Computed values

When MgAg₅Sn (C2/c) is calculated with r²SCAN, the energy above hull is 67 meV/atom, the cohesive energy is 2.77 eV/atom, the states at Fermi level is 0.28 per eV per atom, the unenhanced Sommerfeld coefficient is 4.62 mJ/(mol K²), the density is 8.62 g/cm³ and the formation energy with spin-orbit coupling is -0.008 eV/atom. We ran PBEsol+DMFT on Ti₂MoRh (Fm3̄m) and found that its electronic heat capacity coefficient γ is 11.008 mJ/(mol K²). We ran r²SCAN on Zr2Nb4C3Sb3 (C2/c) and found that its energy above hull is 59 meV/atom, its cohesive energy is 6.27 eV/atom, its states at Fermi level is 0.34 per eV per atom, its unenhanced Sommerfeld coefficient is 9.5 mJ/(mol K²), its density is 7.95 g/cm³ and its formation energy with spin-orbit coupling is -0.637 eV/atom. We ran r²SCAN+rVV10, harmonic, at constant volume on Pt3Te8 (R-3) and found that its harmonic heat capacity at 298 K by r2SCAN is 268 J/(mol K). When Cu₄InSn (F4̄3m) is calculated with r²SCAN, the energy above hull is 56 meV/atom, the cohesive energy is 3.50 eV/atom, the states at Fermi level is 0.22 per eV per atom, the unenhanced Sommerfeld coefficient is 3.12 mJ/(mol K²), the density is 9.02 g/cm³ and the formation energy with spin-orbit coupling is 0.036 eV/atom. We ran r²SCAN+rVV10 on Ba3LaS4 (P2/c) and found that its vibrational entropy (50 K) is 37.6 J/(mol K), its vibrational entropy (100 K) is 111.2 J/(mol K), its vibrational entropy (200 K) is 224.0 J/(mol K), its vibrational entropy (298 K) is 298.4 J/(mol K), its vibrational entropy (600 K) is 434.4 J/(mol K) and its vibrational entropy (1000 K) is 536.0 J/(mol K). We ran r²SCAN on PdZnAl₄ (I4₁/amd) and found that its energy above hull is 0.0 meV/atom, its cohesive energy is 3.67 eV/atom, its states at Fermi level is 0.30 per eV per atom, its unenhanced Sommerfeld coefficient is 4.20 mJ/(mol K²) and its density is 4.52 g/cm³. When RhCo5 (P-62m) is calculated with PBEsol+DMFT, the electronic heat capacity coefficient γ is 74.04 mJ/(mol K²). We ran r²SCAN+U on Mn₄SiO₇ (P6₃) and found that its isochoric heat capacity (50 K) is 28 J/(mol K), its isochoric heat capacity (100 K) is 88 J/(mol K), its isochoric heat capacity (200 K) is 176 J/(mol K), its isochoric heat capacity (298 K) is 223 J/(mol K), its isochoric heat capacity (600 K) is 274 J/(mol K) and its isochoric heat capacity (1000 K) is 289 J/(mol K). When PdHf₃S₆ (R3̄) is calculated with r²SCAN, the energy above hull is 57 meV/atom, the cohesive energy is 5.66 eV/atom, the states at Fermi level is 0.09 per eV per atom, the unenhanced Sommerfeld coefficient is 2.2 mJ/(mol K²), the density is 6.73 g/cm³ and the formation energy with spin-orbit coupling is -1.568 eV/atom. When La₂RhPd₃As₄ (P4̄m2) is calculated with r²SCAN, the energy above hull is 60 meV/atom, the cohesive energy is 4.70 eV/atom, the states at Fermi level is 0.40 per eV per atom, the unenhanced Sommerfeld coefficient is 9.5 mJ/(mol K²) and the density is 8.54 g/cm³. We ran r²SCAN on CaCo₂As₂ (I4/mmm) and found that its vibrational entropy (50 K) is 10.5 J/(mol K), its vibrational entropy (100 K) is 44.0 J/(mol K), its vibrational entropy (200 K) is 107.0 J/(mol K), its vibrational entropy (298 K) is 151.5 J/(mol K), its vibrational entropy (600 K) is 235.5 J/(mol K) and its vibrational entropy (1000 K) is 298.5 J/(mol K).